DFT (r2SCAN) gives Pt6IrNi (space group I4/mmm) an average Bader charge of Ni of 0.56 e, an average Bader charge of Ir of 0.05 e and an average Bader charge of Pt of -0.10 e.

DFT (r2SCAN) predicts that TiCo4Rh (space group F-43m) has an average Bader charge of Ti of 1.48 e, an average Bader charge of Co of -0.19 e and an average Bader charge of Rh of -0.70 e.

DFT (r2SCAN) predicts that Al6Ge5 (space group R-3c) has an average Bader charge of Al of 1.68 e and an average Bader charge of Ge of -2.01 e.

DFT (r2SCAN) gives Ga5ZnTi4 (space group P4/m) an average Bader charge of Ti of 1.06 e, an average Bader charge of Zn of -0.67 e and an average Bader charge of Ga of -0.71 e.